First-principles data

* RbKNaAs (P6$_{3}$mc): BLYP unit cell volume (8 atoms) 301.6 Å³
* Ta$_{6}$NiAl (Pm$\bar{3}$): DFT-r2SCAN unit-cell volume 134.3 Å³, number of formula units Z 1